r2SCAN+rVV10 predicts that AcBr$_7$Sn$_2$ (space group P2$_1$/m) has a conventional cell volume (Z = 2) of 637.4 Å³. r²SCAN gives Li2Ti3Al5 (space group P4/mmm) a cell volume of 155.2 Å³ and a number of formula units Z of 1. revPBE+D3 gives C15 Al$_2$Ca a unit cell volume of 485.0 Å³, a number of formula units Z of 8 and a volume per atom of 20.21 Å³. TM predicts that Co$_2$Cu$_2$NiTa (space group Imm2) has a unit-cell volume of 142.4 Å³, a number of atoms in the cell of 12 and a volume per atom of 11.87 Å³. GGA-PBEsol gives H$_2$MgO$_5$Te (space group C2/c) a unit cell volume (Z = 4) of 425.3 Å³. GGA-PBE predicts that AlNbO$_6$Sr$_2$ (space group P4/mmm) has a unit-cell volume of 123.4 Å³, a number of formula units Z of 1 and a volume per atom of 12.34 Å³. SCAN+rVV10 gives AgPdTi$_8$Zn$_2$ (space group I4/mmm) a unit cell volume of 385.3 Å³ and a number of formula units Z of 2. r2SCAN+D3(BJ) predicts that N (space group P6$_3$/mmc) (remark: doubtful: two programs disagree under rev-vdW-DF2) has a cell volume (4 atoms) of 80.39 Å³. r²SCAN gives AsCl$_2$NZn$_4$ (space group I$\bar{4}$) a volume of the unit cell of 316.8 Å³ and a number of formula units Z of 2. r²SCAN gives Y2NS (space group R-3m) a unit cell volume (hexagonal axes, 12 atoms) of 212.6 Å³. GGA-PBE gives O$_6$Pb$_2$RuTi (space group Pmm2) a unit cell volume of 126.6 Å³ and a number of formula units Z of 1. PET-OMat-S (machine-learned potential) gives MnSe$_2$Zn (space group P3m1) a unit cell volume of 99.10 Å³ and a number of atoms in the cell of 4.